DFT results

HSE (32% exact exchange) predicts that Ge-doped Al40Ga6B2N48 under −1.5% strain has an energy over the unstrained binaries of 103 meV per cation.
HSE (32% exact exchange) gives Se-doped Al42Ga6N48 under −1% strain an energy over the unstrained binaries of 18 meV per cation.
HSE (32% exact exchange) gives Sn in Al32Ga16N48 at +2% strain an energy over the unstrained binaries of 17 meV per cation.